Calculated properties

rock-salt NaBr (space group Fm-3m) by PET-OMAD-S (machine-learned potential) => unit cell volume 208.9 Å³, number of formula units Z 4
Ni3Ir2Si5 (space group C2/m, monoclinic) by r2SCAN meta-GGA => unit cell volume (Z = 2) 247.7 Å³, volume per atom 12.39 Å³
bilayer ruthenate Ca3Ru2O7 by r2SCAN+rVV10 => unit cell volume 575.0 Å³, number of formula units Z 4
BaRh3Ge2 (space group P6/mmm, hexagonal) by optB88-vdW => volume of the conventional unit cell (6 atoms) 115.0 Å³
GeTiCSn (space group P3m1, trigonal) by PET-OMat-S (machine-learned potential) => cell volume V 76.13 Å³, number of formula units Z 1
Co6Ga2Al (space group C2/m, monoclinic) by GGA-PBEsol => volume of the conventional unit cell 204.8 Å³, number of formula units Z 2, volume per atom 11.38 Å³
MgO (space group Fm-3m) by r2SCAN meta-GGA => unit cell volume 73.84 Å³, number of atoms in the cell 8
C8H6Te2 (space group P21/c) by r2SCAN+D3(BJ) => unit cell volume (Z = 2) 429.5 Å³